SrPbO3 (strontium metaplumbate) in R-3; r2SCAN; unit cell volume (hexagonal axes, Z = 6): 477.9 Å³
ErRu2GaC in Cmcm; HSE06 (remark: doubtful); unit cell volume: 308.1 Å³; number of atoms in the cell: 20
NaNbO3 (sodium metaniobate) in P4mm; r2SCAN+U; unit cell volume (Z = 1): 62.35 Å³
RuZnO4 in P2/c; r2SCAN; unit cell volume: 127.1 Å³; number of formula units Z: 2
chalcopyrite silver aluminium diselenide; MS2; unit cell volume (16 atoms): 388.8 Å³
MnTaTe in F-43m; r2SCAN+rVV10; unit cell volume (Z = 4): 207.8 Å³; volume per atom: 17.32 Å³
MgMn2Zn4O7 in R3m; r2SCAN (remark: not the ground state); unit cell volume (hexagonal axes, Z = 3): 513.9 Å³
Be3Nb2N4 in P6_3/mmc; r2SCAN; unit cell volume: 309.2 Å³; number of formula units Z: 4
sphalerite (zinc monosulfide); PBEsol; unit cell volume (Z = 4): 154.0 Å³; volume per atom: 19.25 Å³
A-type lanthanum sesquioxide; PET-OMat-S (machine-learned potential); unit cell volume (5 atoms): 82.96 Å³
Zr3InC in Pm-3m; r2SCAN; unit cell volume (5 atoms): 95.40 Å³
BiRhF6 in R-3; PBEsol; unit cell volume (hexagonal axes): 355.3 Å³; number of formula units Z: 3
Ge (germanium) in P6_3/mcm; PBE; unit cell volume: 154.7 Å³; number of atoms in the cell: 8; volume per atom: 19.34 Å³
MoIrPt7 in Fmm2; r2SCAN; unit cell volume: 545.0 Å³; number of formula units Z: 4
CsLuSe2 in P-3m1; LDA; unit cell volume (Z = 1): 116.8 Å³
BaRh2GaP in I4mm; r2SCAN; unit cell volume: 207.2 Å³; number of atoms in the cell: 10
Fe2CoMn3 in P2/m; LDA (remark: not the ground state; doubtful); unit cell volume (6 atoms): 58.80 Å³
SrAgBi in F-43m; BLYP; unit cell volume (Z = 4): 402.1 Å³; volume per atom: 33.51 Å³
Sc3C2I in P-3m1; WC; unit cell volume (Z = 1): 99.05 Å³
PbZn5S4Te2 in Cm; r2SCAN+rVV10; unit cell volume (Z = 2): 575.2 Å³
orthorhombic calcium hafnium oxide in Pnma; PET-OMat-S (machine-learned potential); unit cell volume (20 atoms): 258.3 Å³
Ti3W3Al2C4 in P-3m1; PET-MAD-S 1.6 (machine-learned potential); unit cell volume: 148.5 Å³; number of formula units Z: 1
Y5Al2As in I4/mcm; r2SCAN; unit cell volume (Z = 4): 818.9 Å³
Hf3Ge2 in P4/mbm; r2SCAN; unit cell volume (10 atoms): 187.4 Å³; volume per atom: 18.74 Å³
Zr4SnB2N2 in Pmmn; r2SCAN; unit cell volume: 258.8 Å³; number of formula units Z: 2
Zr3Zn2 in P4/mmm; r2SCAN; unit cell volume: 194.4 Å³; number of atoms in the cell: 10; volume per atom: 19.44 Å³
gamma-titanium monohydride in P4_2/mmc; LDA; unit cell volume (4 atoms): 37.67 Å³
Ga2SeS in P63mc; rev-vdW-DF2; unit cell volume: 187.2 Å³; number of formula units Z: 2
marcasite-type ruthenium diphosphide; LDA; unit cell volume: 84.49 Å³; number of formula units Z: 2
Ru6AgNi in P-6m2; PBEsol; unit cell volume (Z = 1): 106.9 Å³; volume per atom: 13.36 Å³
body-centered cubic palladium; PET-OMat-S (machine-learned potential); unit cell volume (2 atoms): 30.79 Å³
AgHfPd2 in P4/mmm; PBEsol; unit cell volume: 65.93 Å³; number of atoms in the cell: 4; volume per atom: 16.48 Å³